DFT results

a-Si-P-Ca-O (cation ratio Si:P:Ca = 69:17:14); r²SCAN+rVV10 (remark: a learned potential made the glass); high-frequency dielectric constant 2.30; static permittivity ε_s 5.25